DFT results

According to PET-OMat-S (machine-learned potential), Au2CuSc3Zn3 (space group P-62m) (remark: doubtful: it relaxed to a cell whose proportions differ from the given one's by over 8%) has a unit cell volume of 159.9 Å³, a number of formula units Z of 1 and a volume per atom of 17.77 Å³. According to r²SCAN, CaGe2Zn3 (space group C2/m) has a unit cell volume of 447.4 Å³ and a number of atoms in the cell of 24. At the PBEsol level, CuMg3Y2 (space group P63/mmc) shows a unit cell volume (Z = 2) of 271.0 Å³ and a volume per atom of 22.58 Å³. At the r²SCAN level, InIrLaSn2 (space group P4/nmm) shows a unit cell volume (10 atoms) of 251.2 Å³.